When Co(N2H5)2(SO4)2 (P-1) is calculated with HSE06, the theoretical band gap is 5.02 eV.
We ran r2SCAN on rock salt MgSe (-4.5% strain along the [111] axis, no transverse cell relaxation) and found that its theoretical band gap is 2.22 eV. Measurements on unstrained MgSe (zinc blende, F-43m) find a band gap of 4.05 eV (300 K).